GaHfSc2, film, in (110) orientation,, approximately 9 Å thick, indexed in the ordered unit cell, with In on the outermost Ga sites
functional: vdW-DF3-opt2
WF: 4.11 eV

amorphous HfO2-La2O3-Ta2O5 (14.6 mol% La2O3 and 12 mol% Ta2O5, balance HfO2)
functional: r2SCAN+rVV10
remark: a learned potential made the glass
harmonic vibrational heat capacity per unit mass at 100 K: 0.126 J g⁻¹ K⁻¹
harmonic vibrational heat capacity per unit mass at 150 K: 0.183 J g⁻¹ K⁻¹
harmonic vibrational heat capacity per unit mass at 200 K: 0.227 J g⁻¹ K⁻¹
harmonic vibrational heat capacity per unit mass at 250 K: 0.260 J g⁻¹ K⁻¹
harmonic vibrational heat capacity per unit mass at 300 K: 0.284 J g⁻¹ K⁻¹
harmonic vibrational heat capacity per unit mass at 400 K: 0.314 J g⁻¹ K⁻¹

Al3GaS4Se2 in Cm
functional: DFT (r2SCAN)
calculated density: 2.953 g/cc
mean nearest-neighbour (NN) spacing: 2.289 angstrom
unit-cell edge length a: 12.48 angstrom
unit-cell parameter b: 6.856 angstrom
c-axis length: 6.873 angstrom
interaxial angle β in the conventional cell: 123.3 deg

GaBiO3 in P4mm, holes
functional: HSE06 + spin-orbit coupling
highest power factor normalised by the relaxation time at 300 K: 11 ×10¹⁰ W/(m K² s)
highest power factor normalised by the relaxation time at 600 K: 33 ×10¹⁰ W/(m K² s)
highest power factor normalised by the relaxation time at 900 K: 57 ×10¹⁰ W/(m K² s)

W2Fe3Al2 in R3m
functional: DFT (r2SCAN)
mean W Bader volume: 17.2 Å3
mean Fe Bader volume: 15.9 Å3
mean Al Bader volume: 5.4 Å3

KLaFeC6N6 in P-31c
functional: hybrid DFT (HSE06)
calculated band gap: 5.15 eV

RhSrKF6 in P312, +1.5% biaxial strain in (11-20), no Poisson relaxation
functional: DFT (r2SCAN)
lowest zone-center optical phonon frequency (negative if imaginary): -41.94 cm^-1
average electronic part of the relative permittivity: 2.254
n_∞ (orientational average): 1.501

orthorhombic Ag2SeO4 (011) deposited on tetragonal AlGaAs2 (100) [zincblende (110)]
functional: r2SCAN+rVV10 with HSE06 band edges
valence-band offset (Ag2SeO4 minus AlGaAs2): -1.91 eV
conduction-band offset (Ag2SeO4 minus AlGaAs2): -1.63 eV

COTe in R3m, at a pressure of 2 GPa
functional: PET-OMat-S+D3(BJ) (machine-learned potential)
mean atomic volume: 21.8 Å^3/atom

RhTiBaP2 in I-4m2
functional: DFT (r2SCAN)
electric field gradient (EFG) V_zz at barium nuclei: -8.85 ×10²¹ V/m²
electric field gradient asymmetry η at the barium nucleus: 0.00
unsigned quadrupole coupling constant (QCC) of Ba: 50.5 MHz
position of the highest-frequency peak in the barium NQR spectrum: 25.3 MHz
electric field gradient (EFG) V_zz at titanium nuclei: 4.27 ×10²¹ V/m²
electric field gradient asymmetry η at the titanium nucleus: 0.00

ZnTl2Br3Cl in P2_1/m
functional: r2SCAN+rVV10
number of 6s electrons per thallium atom in filled states: 2.0
VBM-referenced center of mass of the occupied Tl 6s partial DOS: -3.40 eV
number of 6p electrons per thallium atom in filled states: 0.8
number of 3d electrons per zinc atom in filled states: 10
VBM-referenced center of mass of the occupied Zn 3d partial DOS: -5.74 eV
number of 4p electrons per bromine atom in filled states: 5.5

Na4OAt2 in I4/mmm
functional: r2SCAN+rVV10
ΔE_hull: 0.0 meV/atom
calculated density: 4.93 g/cc
DFT+SOC formation energy: -1.274 eV per atom

PbHg4Li5 in P4/mmm
functional: DFT (r2SCAN)
N_5d(E_F) of Hg in states/(eV·Hg atom): 0.008
N_6s(E_F) of Pb in states/(eV·Pb atom): 0.085
N_6p(E_F) of Pb in states/(eV·Pb atom): 0.60

PtNi2Fe in P4/mmm
functional: DFT (r2SCAN)
ρ × λ (worst axis): 10.6 ×10⁻¹⁶ Ω m²
spin polarization P of the electric current: 59 %

Sc3V2Si3 in P63/mcm
functional: DFT (r2SCAN)
net spin moment: 0.00 Bohr magnetons per atom

SrSbAsO6 in P312
functional: DFT (r2SCAN)
lattice vibrational free energy at 50 K: 74 meV/atom
lattice vibrational free energy at 100 K: 72 meV/atom
lattice vibrational free energy at 200 K: 64 meV/atom
lattice vibrational free energy at 298 K: 49 meV/atom
lattice vibrational free energy at 600 K: -31 meV/atom
lattice vibrational free energy at 1000 K: -192 meV/atom

MoBr3 in P63/mcm, at 300 K
functional: r2SCAN+U+rVV10
κ_L ∥ a (within one 100 nm grain): 0.59 W/m-K
κ_L ∥ b (within one 100 nm grain): 0.59 W/m-K
c-axis lattice thermal conductivity of a single 100 nm grain: 9.8 W/m-K

beta-pyrochlore Os2CsO6
functional: HSE06+D3
mean atomic volume: 14.3 Å^3/atom

Ge4SeS3 in P-1, S on Ge's site, site 2i at 0.24 0.86 0.37, in the growth that favours it most
functional: r2SCAN+rVV10 with HSE06 band edges
formation energy for E_F in the middle of the band gap: 1.79 eV

CsCrUO6 in P21/c
functional: hybrid DFT (HSE06)
maximum magnitude of the atomic-sphere moment μ(Cr): 0.82 μB
maximum magnitude of the atomic-sphere moment μ(O): 0.12 μB

Zn3AgBa4 in Pmm2
functional: DFT (r2SCAN)
unscreened plasma frequency: 2.68 eV
RMS Fermi velocity: 3.23 ×10⁵ m/s
resistivity–mean free path product (ρλ): 24.1 ×10⁻¹⁶ Ω m²
smallest intraband plasma frequency: 1.81 eV
largest principal value of ω_p: 3.14 eV
ρ × λ (best axis): 19.0 ×10⁻¹⁶ Ω m²

Ga2LaH2 in P-3m1
functional: DFT (r2SCAN)
net spin moment: 0.00 Bohr magnetons per atom

Hg2(AsO4)F in C2/c, F vacancy, in equilibrium with the phases into which the crystal would decompose
functional: r2SCAN with HSE06 band edges
formation energy for E_F in the middle of the band gap: -0.16 eV

Ba8SrB6N12 in Pm-3m
functional: DFT (r2SCAN)
electric field gradient (EFG) V_zz at barium nuclei: -8.85 ×10²¹ V/m²
electric field gradient asymmetry η at the barium nucleus: 0.00
unsigned quadrupole coupling constant (QCC) of Ba: 50.5 MHz
position of the highest-frequency peak in the barium NQR spectrum: 25.2 MHz
electric field gradient (EFG) V_zz at strontium nuclei: 0.00 ×10²¹ V/m²